At the r2SCAN+rVV10 and r2SCAN level, PbTe2 (Pa-3, #205) shows a frequency of the strongest IR mode of 81 1/cm, an integrated IR intensity (strongest peak) of 322 km/mol, a combined IR intensity of all vibrational modes of 462 km/mol and a max. polar LO freq. of 106 1/cm. At the r2SCAN and HSE06 level, La2Cu(SeO3)4 (P21/c) shows a frequency of the strongest IR mode of 653 1/cm, an integrated IR intensity (strongest peak) of 1618 km/mol, a combined IR intensity of all vibrational modes of 11044 km/mol and a max. polar LO freq. of 849 1/cm. According to DFT (r2SCAN), BaLa2O4 (Pnma) has a frequency of the strongest IR mode of 194 1/cm, an integrated IR intensity (strongest peak) of 1957 km/mol, a combined IR intensity of all vibrational modes of 6266 km/mol and a max. polar LO freq. of 549 1/cm. At the r2SCAN and HSE06 level, Ba5Ru2O10 (C222_1, #20) shows a frequency of the strongest IR mode of 601 1/cm, an integrated IR intensity (strongest peak) of 2198 km/mol, a combined IR intensity of all vibrational modes of 14419 km/mol and a max. polar LO freq. of 741 1/cm. According to r2SCAN+rVV10 and PBEsol, KGdTe4 (P4/nbm) has a frequency of the strongest IR mode of 126 1/cm, an integrated IR intensity (strongest peak) of 390 km/mol, a combined IR intensity of all vibrational modes of 542 km/mol and a max. polar LO freq. of 170 1/cm. At the r2SCAN+rVV10 and r2SCAN level, La3NSe3 (Pnma, #62) shows a frequency of the strongest IR mode of 308 1/cm, an integrated IR intensity (strongest peak) of 1218 km/mol, a combined IR intensity of all vibrational modes of 5107 km/mol and a max. polar LO freq. of 497 1/cm. According to r2SCAN+rVV10 and r2SCAN, Ag2CdSnS4 (Pmn21) has a frequency of the strongest IR mode of 330 1/cm, an integrated IR intensity (strongest peak) of 296 km/mol, a combined IR intensity of all vibrational modes of 1828 km/mol and a max. polar LO freq. of 366 1/cm. At the r2SCAN+U and HSE06 level, Ca2CoTeO6 (P2_1/c, #14) shows a frequency of the strongest IR mode of 420 1/cm, an integrated IR intensity (strongest peak) of 1049 km/mol, a combined IR intensity of all vibrational modes of 6729 km/mol and a max. polar LO freq. of 738 1/cm. At the r2SCAN+U and HSE06 level, CaFe4(PO4)4 (P1, #1) shows a frequency of the strongest IR mode of 1012 1/cm, an integrated IR intensity (strongest peak) of 2634 km/mol, a combined IR intensity of all vibrational modes of 19447 km/mol and a max. polar LO freq. of 1204 1/cm. According to DFT (r2SCAN), wurtzite-derived Mg2SbN3 (Cmc2_1, #36) has a frequency of the strongest IR mode of 463 1/cm, an integrated IR intensity (strongest peak) of 1204 km/mol, a combined IR intensity of all vibrational modes of 5060 km/mol and a max. polar LO freq. of 805 1/cm. At the DFT (r2SCAN) level, In2Ge2O7 (Fd-3m, #227) shows a frequency of the strongest IR mode of 421 1/cm, an integrated IR intensity (strongest peak) of 4577 km/mol, a combined IR intensity of all vibrational modes of 8416 km/mol and a max. polar LO freq. of 743 1/cm. According to r2SCAN+U and HSE06, ZnFe(CO3)2 (P-1) has a frequency of the strongest IR mode of 1415 1/cm, an integrated IR intensity (strongest peak) of 3158 km/mol, a combined IR intensity of all vibrational modes of 7894 km/mol and a max. polar LO freq. of 1584 1/cm. According to r2SCAN+U and HSE06, Co2(TeO3)F2 (Pnma, #62) has a frequency of the strongest IR mode of 673 1/cm, an integrated IR intensity (strongest peak) of 694 km/mol, a combined IR intensity of all vibrational modes of 3444 km/mol and a max. polar LO freq. of 775 1/cm. According to DFT (r2SCAN), Ba2YScO5 (Cmc2_1, #36) has a frequency of the strongest IR mode of 270 1/cm, an integrated IR intensity (strongest peak) of 1062 km/mol, a combined IR intensity of all vibrational modes of 7392 km/mol and a max. polar LO freq. of 639 1/cm. According to r2SCAN+U and HSE06, Mg2NiNb2O8 (C2/c, #15) has a frequency of the strongest IR mode of 671 1/cm, an integrated IR intensity (strongest peak) of 1701 km/mol, a combined IR intensity of all vibrational modes of 13064 km/mol and a max. polar LO freq. of 868 1/cm. According to DFT (r2SCAN), InAlN2 (Pna2_1, #33) has a frequency of the strongest IR mode of 547 1/cm, an integrated IR intensity (strongest peak) of 588 km/mol, a combined IR intensity of all vibrational modes of 4001 km/mol and a max. polar LO freq. of 801 1/cm. According to r2SCAN+rVV10 and r2SCAN, MgAl2Se4 (I-4) has a frequency of the strongest IR mode of 339 1/cm, an integrated IR intensity (strongest peak) of 636 km/mol, a combined IR intensity of all vibrational modes of 2323 km/mol and a max. polar LO freq. of 408 1/cm. According to r2SCAN+rVV10 and r2SCAN, Y5AgSe8 (F-43m) has a frequency of the strongest IR mode of 215 1/cm, an integrated IR intensity (strongest peak) of 1339 km/mol, a combined IR intensity of all vibrational modes of 3931 km/mol and a max. polar LO freq. of 252 1/cm. According to DFT (r2SCAN), K3Na(SO4)2 (P-3m1, #164) has a frequency of the strongest IR mode of 1087 1/cm, an integrated IR intensity (strongest peak) of 2850 km/mol, a combined IR intensity of all vibrational modes of 5765 km/mol and a max. polar LO freq. of 1245 1/cm. At the r2SCAN+U and HSE06 level, clinopyroxene NaCrGe2O6 shows a frequency of the strongest IR mode of 720 1/cm, an integrated IR intensity (strongest peak) of 1203 km/mol, a combined IR intensity of all vibrational modes of 6530 km/mol and a max. polar LO freq. of 954 1/cm. According to DFT (r2SCAN), SrMgF4 (Cmc2_1, #36) has a frequency of the strongest IR mode of 290 1/cm, an integrated IR intensity (strongest peak) of 230 km/mol, a combined IR intensity of all vibrational modes of 1426 km/mol and a max. polar LO freq. of 575 1/cm. At the DFT (r2SCAN) level, Ba3AgBiO6 (R-3c, #167) shows a frequency of the strongest IR mode of 263 1/cm, an integrated IR intensity (strongest peak) of 1478 km/mol, a combined IR intensity of all vibrational modes of 6877 km/mol and a max. polar LO freq. of 538 1/cm. At the DFT (r2SCAN) level, ZnSnP2O7 (P-1, #2) shows a frequency of the strongest IR mode of 902 1/cm, an integrated IR intensity (strongest peak) of 1656 km/mol, a combined IR intensity of all vibrational modes of 8723 km/mol and a max. polar LO freq. of 1229 1/cm. According to DFT (r2SCAN), NaMg3Al6Si6O18(BO3)3(OH)4 (R3m) has a frequency of the strongest IR mode of 976 1/cm, an integrated IR intensity (strongest peak) of 4882 km/mol, a combined IR intensity of all vibrational modes of 39198 km/mol and a max. polar LO freq. of 3952 1/cm. At the r2SCAN+U and HSE06 level, BiCo2F9 (C2, #5) shows a frequency of the strongest IR mode of 449 1/cm, an integrated IR intensity (strongest peak) of 852 km/mol, a combined IR intensity of all vibrational modes of 5641 km/mol and a max. polar LO freq. of 647 1/cm. At the DFT (r2SCAN) level, Rb2CdP2O7 (P21/c) shows a frequency of the strongest IR mode of 1087 1/cm, an integrated IR intensity (strongest peak) of 1602 km/mol, a combined IR intensity of all vibrational modes of 5948 km/mol and a max. polar LO freq. of 1212 1/cm. According to PBEsol+U, Mg3VO4 (Cmmm, #65) has a frequency of the strongest IR mode of 405 1/cm, an integrated IR intensity (strongest peak) of 1145 km/mol, a combined IR intensity of all vibrational modes of 4640 km/mol and a max. polar LO freq. of 679 1/cm. According to DFT (r2SCAN), AuGaS2 (Cc, #9) has a frequency of the strongest IR mode of 369 1/cm, an integrated IR intensity (strongest peak) of 199 km/mol, a combined IR intensity of all vibrational modes of 933 km/mol and a max. polar LO freq. of 401 1/cm. According to r2SCAN+U and HSE06, Y3VO6 (R-3) has a frequency of the strongest IR mode of 431 1/cm, an integrated IR intensity (strongest peak) of 1801 km/mol, a combined IR intensity of all vibrational modes of 8744 km/mol and a max. polar LO freq. of 665 1/cm. At the r2SCAN+U and HSE06 level, Mn2Mo3O8 (P63mc) shows a frequency of the strongest IR mode of 426 1/cm, an integrated IR intensity (strongest peak) of 1830 km/mol, a combined IR intensity of all vibrational modes of 9944 km/mol and a max. polar LO freq. of 829 1/cm. According to DFT (r2SCAN), SrLa2Ta2N6 (I4/mmm, #139) has a frequency of the strongest IR mode of 198 1/cm, an integrated IR intensity (strongest peak) of 14771 km/mol, a combined IR intensity of all vibrational modes of 25882 km/mol and a max. polar LO freq. of 844 1/cm. According to DFT (r2SCAN), Y2TiMoO8 (I-4, #82) has a frequency of the strongest IR mode of 620 1/cm, an integrated IR intensity (strongest peak) of 3454 km/mol, a combined IR intensity of all vibrational modes of 12791 km/mol and a max. polar LO freq. of 888 1/cm.